DFT results

SnGeSe₂ in P2₁/c, #14 by r²SCAN+rVV10 -> density 5.688 g/cm^3, average nearest-neighbor distance ⟨dNN⟩ 2.611 Å, unit-cell edge length a 7.921 Å, unit cell dimension b 4.573 Å, lattice parameter c 11.26 Å, cell angle beta (conventional cell) 90.99 degrees
LiCuF₂ in R3̄m, #166 by r2SCAN -> energy above the ground-state hull 51 meV/atom, cohesive energy (E_coh) 4.03 eV per atom, density 4.35 g/cm^3
melt-quenched amorphous Ag₁₈Te₈₂ by r²SCAN+rVV10 (remark: a learned potential made the glass) -> density 6.46 g/cm^3
Ca3AgAu2 in Cmmm by r2SCAN -> elastic constant C44 21.7 GPa, elastic constant C55 21.7 GPa, elastic constant C66 15.1 GPa
niobium iron antimonide (NbFeSb) in F4̄3m, #216, electrons by HSE06 + spin-orbit coupling -> Seebeck coefficient α for a doping density of 1e+18/cm³ at 300 K -454 μV K⁻¹, Seebeck coefficient α for a doping density of 1e+19/cm³ at 300 K -261 μV K⁻¹, Seebeck coefficient α for a doping density of 1e+20/cm³ at 300 K -99 μV K⁻¹, Seebeck coefficient α for a doping density of 1e+21/cm³ at 300 K -20 μV K⁻¹
Au₈InAl₂ in C2/m, #12 by r2SCAN -> number of electrons in occupied 3p states per Al atom 2.5, band center ε_3p − EF of occupied Al states -4.66 eV
YAuTe₂ in P3̄m1, #164 by TASK -> effective mass of electrons 0.34 m₀
Hg₃SbI₃ in Pm, #6 by r²SCAN+rVV10 shifted to the HSE06 gap -> theoretical onset–gap separation (E_onset − E_gap) 0.01 eV, lowest photon energy with direct absorption coefficient α_dir ≥ 10 μm⁻¹ 1.73 eV, direct-transition absorption coefficient α(589 nm) 15 per μm, ideal PCE at 0.5 μm absorber thickness (direct transitions only) 31.8 %
Ce₄PaP₅ in I4/m, #87 by r2SCAN -> theoretical E_gap 0.00 eV
CsK₂Bi₂Br₉ in P321, #150 by r²SCAN shifted to the HSE06 gap + spin-orbit coupling -> refractive index in the long-wavelength limit 2.12, electronic contribution to the dielectric constant 4.47, refractive index n (λ = 589 nm) 2.39, double refraction at long wavelengths 0.026, refractive-index anisotropy at 589 nm 0.052, lowest photon energy with direct absorption coefficient α_dir ≥ 1 μm⁻¹ 2.35 eV
HfTeH₂ in R3m, #160 by PET-OMAD-S (machine-learned potential) -> Voigt–Reuss–Hill shear modulus 76.62 GPa, Young's modulus E in the Hill approximation 179.5 GPa, elastic tensor component C11 208.7 GPa, elastic tensor component C12 23.59 GPa, elastic tensor component C13 32.70 GPa, elastic tensor component C33 224.7 GPa
In₃YSb₂Se₆ in Cm, #8 by PBEsol -> formation energy -0.59 eV per atom
SrCa₄Mg₅ in P4/mmm, #123 by r2SCAN -> formation energy -0.07 eV per atom
MgNiO2 in I41/amd, at 600 K by r²SCAN+U -> intragrain lattice thermal conductivity along a for a grain size of 100 nm 7.8 W/m·K, κL ∥ b (within one 100 nm grain) 7.8 W/m·K, grain-interior phonon thermal conductivity parallel to c at 100 nm grain size 7.4 W/m·K
tricalcium tungstate (Ca₃WO₆) in R3̄, #148, Ca monovacancy (VCa) by r²SCAN with HSE06 band edges -> (1-/2-) level relative to the valence band maximum 1.94 eV, (1-/2-) level's depth below the conduction band minimum 2.94 eV
RuPtO₄ in Cmmm, #65 by LDA+SOC -> average DOS within approximately ±0.4 eV of the Fermi level 0.547 states/eV per atom